{"compound": "monoclinic ordered Ta0.25Nb0.75N", "space_group": "C2", "system": "neutral vacant Ta site (VTa), pure-element reservoirs, 32-atom supercell", "method": "PBEsol", "E_form [eV]": 3.77}